DFT results

| Compound | Space group | Functional | Remark | Result |
|---|---|---|---|---|
| Sr4OI6 | P63mc | r²SCAN+rVV10 and r²SCAN | signs depend on the cell's orientation | piezoelectric stress coefficient (e15) -0.03 C/m²; piezoelectric stress coefficient (e31) 0.00 C/m²; piezoelectric stress coefficient (e33) -0.08 C/m² |
| Ag3GeF7 | Cm | DFT-r2SCAN | signs depend on the cell's orientation | piezoelectric stress coefficient (e11) -0.45 C/m²; piezoelectric stress coefficient (e12) 0.08 C/m²; piezoelectric stress coefficient (e13) 0.28 C/m²; piezoelectric stress coefficient (e15) -0.14 C/m²; piezoelectric stress coefficient (e24) 0.83 C/m²; piezoelectric stress coefficient (e26) -0.36 C/m² |
| AgTaWO6 | R3 | DFT-r2SCAN | signs depend on the cell's orientation | piezoelectric stress coefficient (e11) 0.13 C/m²; piezoelectric stress coefficient (e14) -1.50 C/m²; piezoelectric stress coefficient (e15) 6.44 C/m²; piezoelectric stress coefficient (e22) 5.53 C/m²; piezoelectric stress coefficient (e31) 1.66 C/m²; piezoelectric stress coefficient (e33) 2.73 C/m² |